radium neodymium platinum oxide Ra2NdPtO6 in Fm-3m
functional: DFT (r2SCAN)
energy above hull: 0.0 meV/atom
states at Fermi level: 0.57 per eV per atom
unenhanced Sommerfeld coefficient: 13.5 mJ/(mol K²)
density: 9.26 g/cm³
net moment without 4f moments: 1 μB per formula unit

Ti-Zn-In compound Ti7Zn2In3 in Fmmm
functional: DFT (r2SCAN)
energy above hull: 54 meV/atom
cohesive energy: 3.78 eV/atom
states at Fermi level: 0.54 per eV per atom
unenhanced Sommerfeld coefficient: 15.4 mJ/(mol K²)
density: 6.29 g/cm³

Sr-La-Al compound SrLa4Al5 in P4/mmm
functional: DFT (r2SCAN)
energy above hull: 127 meV/atom
cohesive energy: 3.86 eV/atom
states at Fermi level: 0.47 per eV per atom
unenhanced Sommerfeld coefficient: 11.1 mJ/(mol K²)
density: 4.56 g/cm³

Hf-Mn-Co compound Hf2MnCo in Fm-3m
functional: DFT (r2SCAN)
energy above hull: 85 meV/atom
cohesive energy: 5.36 eV/atom
states at Fermi level: 0.35 per eV per atom
unenhanced Sommerfeld coefficient: 3.28 mJ/(mol K²)
density: 12.58 g/cm³
formation energy with spin-orbit coupling: -0.205 eV/atom